First-principles data

[r2SCAN] NiGe(010)/Ge(001) contact with N dopant atoms on interfacial Ge sites, at a coverage of 1.55 × 10¹⁴ atoms cm⁻² (remark: another sort of site lies lower; the Fermi level reaches a band edge; an idealized interface; this method failed its lab check): ΔSBH for electrons (doped − undoped) = 0.02 eV